DFT results

MgZnO2 in P3m1, +3.6% biaxial strain in the (0001) plane / DFT (PBE) / static dielectric constant κ 8.8
Rb2Pd(CN)4 in P-1 / hybrid DFT (HSE06) / static dielectric constant κ 3.7